compound & space group & case & method & electronic specific heat coefficient C$_{el}$/T [mJ/(mol K²)] & experiment \\
\hline
Cu2S3 & R-3m & - & PBEsol+DMFT & 7.265 & - \\
VSn3S2Se6 & P2/m & - & PBEsol+DMFT & 39.20 & - \\
ScZrV$_2$Sb$_2$ & I4mm & - & PBEsol+DMFT & 9.420 & - \\
Mn$_3$Mo & Immm & - & PBEsol+DMFT & 56.12 & - \\
2H-NbS$_2$ & - & uniaxial [11-20] strain of +2% & PBEsol+DMFT & 8.016 & unstrained NbS2 (2H, P63/mmc): Sommerfeld coefficient = 18 mJ/(mol K²) (approximate value) \\
Hf6RuRh & I4/mmm & - & PBEsol+DMFT & 21.424 & - \\
Heusler ScCo$_2$Sn & - & biaxially strained by -1.5% in the (001) plane & PBEsol+DMFT & 30.216 & - \\
VRe & Imma & - & PBEsol+DMFT & 2.708 & - \\
Nb$_2$SeS & Pmm2 & - & PBEsol+DMFT & 6.548 & - \\
Co$_2$RuNiCu$_3$ & Amm2 & - & PBEsol+DMFT & 32.725 & - \\
NiH3 & R-3c & - & PBEsol+DMFT & 1.588 & - \\
Pt$_2$Pd$_2$Ni$_5$ & C2/m & (100)-oriented surface, t$_{film}$ = 5.2 Å & PBEsol+DMFT & 205.29 & - \\